{"formula": "HfSn2S4Se2", "sg": "C2/m", "case": "sheet, 1 layer", "xc": "optB86b-vdW", "hole effective mass mh* harmonically averaged over directions [m_e]": 0.222}